cesium niobate (P2_1/c) (at 300 K) was studied in r2SCAN meta-GGA, where its lattice thermal conductivity κL of an individual 100 nm crystallite along the a axis equals 1.4 W/(m·K), its b-axis κph within one 100 nm crystallite equals 0.51 W/(m·K) and its c-axis lattice thermal conductivity of a single 100 nm grain equals 0.48 W/(m·K). Within r²SCAN+rVV10, the strontium calcium telluride Sr4CaTe5 (I4/mmm) (at 600 K) is found to have a lattice thermal conductivity κL of an individual 100 nm crystallite along the a axis of 2.9 W/(m·K), a b-axis κph within one 100 nm crystallite of 2.9 W/(m·K) and a c-axis lattice thermal conductivity of a single 100 nm grain of 2.0 W/(m·K). Within r²SCAN+rVV10, the barium strontium antimonide BaSr2Sb2 (P-3m1) (at 600 K) is found to have a lattice thermal conductivity κL of an individual 100 nm crystallite along the a axis of 0.72 W/(m·K), a b-axis κph within one 100 nm crystallite of 0.72 W/(m·K) and a c-axis lattice thermal conductivity of a single 100 nm grain of 0.87 W/(m·K). NiAu2GeO4 (P2/m) (at 300 K) was studied in r²SCAN+U, where its lattice thermal conductivity κL of an individual 100 nm crystallite along the a axis equals 10 W/(m·K), its b-axis κph within one 100 nm crystallite equals 13 W/(m·K) and its c-axis lattice thermal conductivity of a single 100 nm grain equals 9.8 W/(m·K). SbOSe (C2) (at 300 K) was studied in r²SCAN+rVV10, where its lattice thermal conductivity κL of an individual 100 nm crystallite along the a axis equals 1.4 W/(m·K), its b-axis κph within one 100 nm crystallite equals 2.6 W/(m·K) and its c-axis lattice thermal conductivity of a single 100 nm grain equals 0.98 W/(m·K). the aluminum ruthenium oxide AlRuO4 (P2_1/c) (at 300 K) was studied in r2SCAN meta-GGA, where its lattice thermal conductivity κL of an individual 100 nm crystallite along the a axis equals 13 W/(m·K), its b-axis κph within one 100 nm crystallite equals 13 W/(m·K) and its c-axis lattice thermal conductivity of a single 100 nm grain equals 16 W/(m·K). the barium calcium fluoride BaCa2F6 (C2/m) (at 300 K) was studied in r2SCAN meta-GGA, where its lattice thermal conductivity κL of an individual 100 nm crystallite along the a axis equals 1.1 W/(m·K), its b-axis κph within one 100 nm crystallite equals 1.8 W/(m·K) and its c-axis lattice thermal conductivity of a single 100 nm grain equals 1.2 W/(m·K). Ag4MnGe2S7 (Cc) (at 300 K) was studied in r2SCAN meta-GGA, where its lattice thermal conductivity κL of an individual 100 nm crystallite along the a axis equals 0.36 W/(m·K), its b-axis κph within one 100 nm crystallite equals 0.29 W/(m·K) and its c-axis lattice thermal conductivity of a single 100 nm grain equals 0.32 W/(m·K).